Simulation summary

* PbSn2Si (P3m1, No. 156), at 3 GPa: PET-MAD-S 1.6 (machine-learned potential) (remark: without LO-TO splitting) top zone-centre optical mode 451 1/cm
* ScGeSe3 (Cmc21, No. 36), +1% biaxial strain in the (010) plane, other dimensions held: rVV10 (remark: without LO-TO splitting) top zone-centre optical mode 252 1/cm
* Cu3Ru (Pmmm, No. 47): PBEsol (remark: without LO-TO splitting) top zone-centre optical mode 255 1/cm
* Sc2BN3 (C2/m, No. 12): r²SCAN (remark: without LO-TO splitting) top zone-centre optical mode 1055 1/cm
* Co2Au2In3Sb3 (P3m1, No. 156): HSE06 (remark: without LO-TO splitting) top zone-centre optical mode 223 1/cm
* V2CP MAX phase (P63/mmc): r²SCAN (remark: without LO-TO splitting) top zone-centre optical mode 641 1/cm
* InAuZr (F-43m, No. 216): r²SCAN (remark: without LO-TO splitting) top zone-centre optical mode 175 1/cm
* GaPt2S3 (Cm, No. 8): MACE-MPA-0 (machine-learned potential) (remark: without LO-TO splitting) top zone-centre optical mode 413 1/cm